Within DFT-r2SCAN, Rb5NbO4F2 in Amm2 is found to have a 4p-projected electron count per Rb site in the occupied bands of 6.0, a mean energy of the filled rubidium 4p states measured from the valence band edge of -9.02 eV, a 4d-projected electron count per Nb site in the occupied bands of 2.8, a mean energy of the filled niobium 4d states measured from the valence band edge of -2.08 eV, a 2p-projected electron count per O site in the occupied bands of 5.0 and a mean energy of the filled oxygen 2p states measured from the valence band edge of -0.96 eV.

Ba₂AgSb in Amm2, orthorhombic was studied in r2SCAN+rVV10, where its 5p-projected electron count per Sb site in the occupied bands equals 4.9 and its occupied Sb 5p band centre relative to E_F equals -1.54 eV.

Ba₂PtZn₆ in P3̄m1, trigonal was studied in DFT-r2SCAN, where its 5p-projected electron count per Ba site in the occupied bands equals 6.0, its occupied Ba 5p band centre relative to E_F equals -13.77 eV, its 5d-projected electron count per Pt site in the occupied bands equals 9.4, its occupied Pt 5d band centre relative to E_F equals -3.13 eV, its 3d-projected electron count per Zn site in the occupied bands equals 10 and its occupied Zn 3d band centre relative to E_F equals -7.39 eV.

Hf₃Ni₄Sb₂As₂ in I4̄2m, tetragonal was studied in DFT-r2SCAN, where its 5d-projected electron count per Hf site in the occupied bands equals 3.1, its mean energy of the filled hafnium 5d states measured from the valence band edge equals -2.77 eV, its 3d-projected electron count per Ni site in the occupied bands equals 8.9, its mean energy of the filled nickel 3d states measured from the valence band edge equals -2.12 eV, its 5s-projected electron count per Sb site in the occupied bands equals 1.5 and its mean energy of the filled antimony 5s states measured from the valence band edge equals -10.22 eV.

Within r2SCAN+U, GaV2O4 in I41/amd is found to have a 4s-projected electron count per Ga site in the occupied bands of 0.5, an occupied Ga 4s band centre relative to E_F of -8.63 eV, a 4p-projected electron count per Ga site in the occupied bands of 0.7, an occupied Ga 4p band centre relative to E_F of -6.76 eV, a 3d-projected electron count per V site in the occupied bands of 3.3 and an occupied V 3d band centre relative to E_F of -2.39 eV.

Within DFT-r2SCAN, TaCoAs in P6̄2m, hexagonal is found to have a 4p-projected electron count per As site in the occupied bands of 3.6 and an occupied As 4p band centre relative to E_F of -5.72 eV.

Within DFT-r2SCAN, CrTh₃N₆ in Cmc2₁, orthorhombic is found to have a 3d-projected electron count per Cr site in the occupied bands of 4.2, a mean energy of the filled chromium 3d states measured from the valence band edge of -3.50 eV, a 6d-projected electron count per Th site in the occupied bands of 1.7, a mean energy of the filled thorium 6d states measured from the valence band edge of -2.64 eV, a 5f-projected electron count per Th site in the occupied bands of 0.7 and a mean energy of the filled thorium 5f states measured from the valence band edge of -1.42 eV.

La₅Bi₂Sb₂ in Cmce, orthorhombic was studied in r2SCAN+rVV10, where its 5d-projected electron count per La site in the occupied bands equals 2.1, its occupied La 5d band centre relative to E_F equals -2.10 eV, its 4f-projected electron count per La site in the occupied bands equals 0.1, its occupied La 4f band centre relative to E_F equals -1.73 eV, its 6s-projected electron count per Bi site in the occupied bands equals 1.6 and its occupied Bi 6s band centre relative to E_F equals -10.83 eV.

Tl₄GeS₄ in Cc, monoclinic was studied in r2SCAN+rVV10, where its 6s-projected electron count per Tl site in the occupied bands equals 1.8, its mean energy of the filled thallium 6s states measured from the valence band edge equals -4.21 eV, its 6p-projected electron count per Tl site in the occupied bands equals 1.0, its 4s-projected electron count per Ge site in the occupied bands equals 1.2, its mean energy of the filled germanium 4s states measured from the valence band edge equals -9.92 eV and its 4p-projected electron count per Ge site in the occupied bands equals 2.2.

C₁₁H₁₂O₄ in Cc, monoclinic was studied in r2SCAN+rVV10, where its 2p-projected electron count per C site in the occupied bands equals 2.7, its mean energy of the filled carbon 2p states measured from the valence band edge equals -5.83 eV, its 1s-projected electron count per H site in the occupied bands equals 0.7, its mean energy of the filled hydrogen 1s states measured from the valence band edge equals -6.28 eV, its 2p-projected electron count per O site in the occupied bands equals 4.4 and its mean energy of the filled oxygen 2p states measured from the valence band edge equals -5.23 eV.

YCu₉Ga₂ in I4₁/amd, tetragonal was studied in DFT-r2SCAN, where its 4p-projected electron count per Ga site in the occupied bands equals 2.9 and its occupied Ga 4p band centre relative to E_F equals -3.75 eV.

Within r2SCAN+rVV10, Rb₂KInBr₆ in P2₁/c, monoclinic is found to have a 5p-projected electron count per In site in the occupied bands of 1.5, a 4p-projected electron count per Br site in the occupied bands of 5.6 and a mean energy of the filled bromine 4p states measured from the valence band edge of -0.82 eV.

Within DFT-r2SCAN, ScCoSb in F4̄3m, cubic is found to have a 5p-projected electron count per Sb site in the occupied bands of 3.9 and an occupied Sb 5p band centre relative to E_F of -3.33 eV.

Within DFT-r2SCAN, Y₃Rh₂Sn₃ in P6̄2m, hexagonal is found to have a 5p-projected electron count per Sn site in the occupied bands of 2.7 and an occupied Sn 5p band centre relative to E_F of -2.54 eV.

BaAu2Al in Pnma was studied in DFT-r2SCAN, where its 5p-projected electron count per Ba site in the occupied bands equals 6.0, its occupied Ba 5p band centre relative to E_F equals -13.88 eV, its 5d-projected electron count per Au site in the occupied bands equals 9.7, its occupied Au 5d band centre relative to E_F equals -4.94 eV, its 3p-projected electron count per Al site in the occupied bands equals 2.6 and its occupied Al 3p band centre relative to E_F equals -3.22 eV.

Within DFT-r2SCAN, In₃Ga₉Al₂ in Immm, orthorhombic is found to have a 4p-projected electron count per Ga site in the occupied bands of 2.0, an occupied Ga 4p band centre relative to E_F of -3.99 eV, a 3p-projected electron count per Al site in the occupied bands of 1.9 and an occupied Al 3p band centre relative to E_F of -4.54 eV.

Within DFT-r2SCAN, Mg2Rh5ZnAs2 in P4/mbm is found to have a 4d-projected electron count per Rh site in the occupied bands of 8.5, an occupied Rh 4d band centre relative to E_F of -2.70 eV, a 3d-projected electron count per Zn site in the occupied bands of 10, an occupied Zn 3d band centre relative to E_F of -7.24 eV, a 4s-projected electron count per As site in the occupied bands of 1.6 and an occupied As 4s band centre relative to E_F of -13.06 eV.

La₂Pd₄Al₃Ge in P4̄m2, tetragonal was studied in DFT-r2SCAN, where its 3p-projected electron count per Al site in the occupied bands equals 2.0, its occupied Al 3p band centre relative to E_F equals -2.65 eV, its 4s-projected electron count per Ge site in the occupied bands equals 1.4, its occupied Ge 4s band centre relative to E_F equals -8.80 eV, its 4p-projected electron count per Ge site in the occupied bands equals 2.8 and its occupied Ge 4p band centre relative to E_F equals -3.06 eV.

Within r2SCAN+rVV10, C₁₈H₂₀N₄O₄ in P1, triclinic is found to have a 2p-projected electron count per N site in the occupied bands of 3.2 and a mean energy of the filled nitrogen 2p states measured from the valence band edge of -6.06 eV.

SrCaY2 in P4mm was studied in DFT-r2SCAN, where its 4d-projected electron count per Y site in the occupied bands equals 2.1 and its occupied Y 4d band centre relative to E_F equals -0.72 eV.

Within r2SCAN+rVV10, CdZnTe₂ in P4̄m2, tetragonal is found to have a 4d-projected electron count per Cd site in the occupied bands of 10, a mean energy of the filled cadmium 4d states measured from the valence band edge of -8.41 eV, a 3d-projected electron count per Zn site in the occupied bands of 10, a mean energy of the filled zinc 3d states measured from the valence band edge of -6.86 eV, a 5s-projected electron count per Te site in the occupied bands of 1.9 and a mean energy of the filled tellurium 5s states measured from the valence band edge of -11.02 eV.

Within DFT-r2SCAN, Y₂Rh₃GaSi₄ in P4̄m2, tetragonal is found to have a 4p-projected electron count per Ga site in the occupied bands of 2.3, an occupied Ga 4p band centre relative to E_F of -4.49 eV, a 3p-projected electron count per Si site in the occupied bands of 2.8 and an occupied Si 3p band centre relative to E_F of -3.76 eV.

Li₆BiSb in R3̄m, rhombohedral was studied in DFT-r2SCAN, where its 6s-projected electron count per Bi site in the occupied bands equals 1.7, its mean energy of the filled bismuth 6s states measured from the valence band edge equals -10.49 eV, its 6p-projected electron count per Bi site in the occupied bands equals 4.8, its mean energy of the filled bismuth 6p states measured from the valence band edge equals -1.96 eV, its 5s-projected electron count per Sb site in the occupied bands equals 1.6 and its mean energy of the filled antimony 5s states measured from the valence band edge equals -8.98 eV.

MnNi₈Al₂ in C2/m, monoclinic was studied in DFT-r2SCAN, where its 3d-projected electron count per Mn site in the occupied bands equals 5.6, its occupied Mn 3d band centre relative to E_F equals -2.79 eV, its 3d-projected electron count per Ni site in the occupied bands equals 8.9, its occupied Ni 3d band centre relative to E_F equals -2.12 eV, its 3p-projected electron count per Al site in the occupied bands equals 2.5 and its occupied Al 3p band centre relative to E_F equals -4.37 eV.